Computed values

Compound; Space group; Method; Result
TiPd6Te; P4/mmm, #123; r²SCAN; "energy above hull 60 meV/atom; cohesive energy 4.37 eV/atom; states at Fermi level 0.59 per eV per atom; unenhanced Sommerfeld coefficient 11.20 mJ/(mol K²); density 10.69 g/cm³; formation energy with spin-orbit coupling -0.419 eV/atom"
Y6PdBr10; P-1; r²SCAN+rVV10; "vibrational entropy (50 K) 126 J/(mol K); vibrational entropy (100 K) 309 J/(mol K); vibrational entropy (200 K) 564 J/(mol K); vibrational entropy (298 K) 726 J/(mol K); vibrational entropy (600 K) 1018 J/(mol K); vibrational entropy (1000 K) 1232 J/(mol K)"